Compound, Space group, Theory, Result
BaAl2ZrO6, P4/mmm, LDA, unit-cell volume (Z = 1) 101.8 Å³
Sc3Mg2Tc, "P-3m1, No. 164", r2SCAN, volume of the unit cell (Z = 1) 122.0 Å³
tetragonal zircon BiVO4, -, PBE0, unit cell volume (24 atoms) 342.5 Å³; volume per atom 14.27 Å³
Ti4MnIn2Ga, P4/mmm, r2SCAN, unit cell volume 139.1 Å³; number of atoms in the cell 8; volume per atom 17.39 Å³
LaAlSb2S6, "R3m, No. 160", HSE06+D3(BJ), "cell volume V (hexagonal axes, Z = 3) 680.9 Å³; volume per atom 22.70 Å³"
SrCa2NSb, P4/mmm, WC, volume of the conventional unit cell (Z = 1) 120.0 Å³
ZrOHI, R-3m, LDA, "unit cell volume (hexagonal axes, Z = 6) 364.1 Å³"
Na2ZnGe, "Cmcm, No. 63", SevenNet-0 (machine-learned potential), unit cell volume (Z = 4) 382.3 Å³
HfZrIr2Sn2, "Pmn21, No. 31", r2SCAN, volume of the unit cell (12 atoms) 233.8 Å³
CuAgAl2Te4, "Aem2, No. 39", PET-MAD-S 1.6 (machine-learned potential), volume of the conventional unit cell (32 atoms) 934.5 Å³
CuGeB6, Cmce, r2SCAN, unit cell volume (Z = 8) 588.2 Å³
α-GeSe, -, r2SCANh, unit-cell volume (8 atoms) 197.6 Å³
NaYPt6Ag2B2, "P6/mmm, No. 191", r2SCAN, volume of the unit cell (12 atoms) 199.0 Å³
AgGaSn2, P4/mmm, r2SCAN, conventional cell volume (Z = 1) 89.59 Å³
PtIr, "Pmmn, No. 59", PET-OMAD-S (machine-learned potential), cell volume V (4 atoms) 58.08 Å³; volume per atom 14.52 Å³
VCoGe, F-43m, PBEsol, volume of the conventional unit cell (12 atoms) 161.2 Å³